Computed values

* orthorhombic Ta2TiVSi4 (Pmm2, no. 25): OFR2 unit cell volume 118.3 Å³, number of formula units Z 1
* cubic perovskite AgNiF3: HSE06 unit cell volume 63.05 Å³, number of atoms in the cell 5
* triclinic K2Sn2Se5O (P1, no. 1): PBEsol (remark: doubtful: it relaxed to a cell whose proportions differ from the given one's by over 8%) unit cell volume (Z = 1) 297.9 Å³
* Cs2Al2P2S (C2/m): HSE06 unit cell volume (14 atoms) 392.9 Å³, volume per atom 28.06 Å³
* orthorhombic KIn(TeO3)2 (Pnma, no. 62): vdW-DF3-opt2 unit cell volume 632.0 Å³, number of atoms in the cell 40, volume per atom 15.80 Å³
* orthorhombic LiAuF4 (Fddd, no. 70): r2SCAN+U unit cell volume (Z = 8) 660.5 Å³
* akimotoite (MgSiO3): rVV10 unit cell volume (hexagonal axes, 30 atoms) 273.3 Å³, volume per atom 9.110 Å³
* cubic CuIn2Se4 (Fd-3m, no. 227): r2SCAN+rVV10 unit cell volume 1326 Å³, number of formula units Z 8
* cubic Ba2RuZnO6 (Fm-3m, no. 225): HSE06 (remark: not the ground state) unit cell volume (Z = 4) 523.6 Å³
* Na4NbO5 (C2/c): r2SCAN unit cell volume (Z = 4) 506.4 Å³, volume per atom 12.66 Å³
* Rb2ScSbTe4 (P2/m): LDA unit cell volume 265.9 Å³, number of formula units Z 1, volume per atom 33.23 Å³
* SrAg4Zn (P-6m2): HSE06 unit cell volume 130.9 Å³, number of formula units Z 1
* Sb2Po3 (R-3m): r2SCAN+D4 unit cell volume (hexagonal axes, 15 atoms) 523.5 Å³
* monoclinic Pb2MoO5 (C2/m, no. 12): r2SCAN unit cell volume 559.6 Å³, number of formula units Z 4, volume per atom 17.49 Å³
* Ir2Si (Fm-3m): r2SCAN+rVV10 unit cell volume (Z = 4) 175.2 Å³
* ScBiFe2O6 (R3): MACE-MPA-0 (machine-learned potential) unit cell volume (hexagonal axes) 367.8 Å³, number of atoms in the cell 30
* tetragonal HgBeTe2 (I-42d, no. 122): r2SCAN+rVV10 unit cell volume (16 atoms) 444.8 Å³
* monoclinic AgIr(PO4)2 (C2/m, no. 12): r2SCAN unit cell volume (Z = 2) 300.5 Å³, volume per atom 12.52 Å³
* monoclinic Bi3Al2Te3I2Br7 (Cm, no. 8): rev-vdW-DF2 unit cell volume 1248 Å³, number of atoms in the cell 34
* rhombohedral PtSe2 (R-3m, no. 166): HSE06+D3 unit cell volume (hexagonal axes, 9 atoms) 203.4 Å³
* Ga4SeS3Te2 (Cm): PET-MAD-S 1.6 (machine-learned potential) unit cell volume 533.2 Å³, number of formula units Z 2, volume per atom 26.66 Å³
* Sr12GdBi10Cu12ScS36 (Pm): r2SCAN unit cell volume 1601 Å³, number of atoms in the cell 72
* orthorhombic SiP2 (Cmm2, no. 35): r2SCAN+rVV10 unit cell volume (Z = 14) 761.0 Å³, volume per atom 18.12 Å³
* tetragonal TaNbCo4Al6 (I4/mmm, no. 139): optB86b-vdW unit cell volume 314.6 Å³, number of formula units Z 2
* cubic NaBaIrH6 (F-43m, no. 216): r2SCAN unit cell volume 472.7 Å³, number of formula units Z 4
* cubic ZnSe (I-43m, no. 217): LDA unit cell volume (Z = 8) 444.2 Å³
* orthorhombic In2GaPSb2 (Imm2, no. 44): PBE+D3(BJ) unit cell volume 356.5 Å³, number of atoms in the cell 12
* MgHg2CdS4 (P-4m2): r2SCAN unit cell volume 400.0 Å³, number of formula units Z 2, volume per atom 25.00 Å³
* orthorhombic TiCoB3 (Cmcm, no. 63): r2SCAN unit cell volume 163.2 Å³, number of formula units Z 4
* Ti2Rh2AsP (P-4m2): PBEsol unit cell volume 95.40 Å³, number of formula units Z 1
* rhombohedral BaNiF6 (R-3m, no. 166): r2SCAN unit cell volume (hexagonal axes, Z = 3) 321.9 Å³, volume per atom 13.41 Å³
* orthorhombic GaB3N2P2 (Pmm2, no. 25): MACE-MPA-0+D3(BJ) (machine-learned potential) unit cell volume (8 atoms) 109.0 Å³